orthorhombic Ni4 Sc2 Si4 Y1 (space group Immm); r2SCAN; nearest neighbours (Ni–Si) 2.34 Å; nearest neighbours (Si–Si) 2.38 Å; nearest neighbours (Sc–Si) 2.71 Å; nearest neighbours (Y–Si) 2.84 Å
orthorhombic Ge1 K2 S5 Zr1 (space group Cmc2₁); r2SCAN+rVV10 shifted to the HSE06 gap; refractive index at 589 nm (along a) 2.44; refractive index at 589 nm (along b) 2.42; refractive index at 589 nm (along c) 2.32